DFT results

RhNi4 [I4/mmm] / PBEsol+DMFT / electronic heat capacity coefficient γ 56.60 mJ/(mol K²)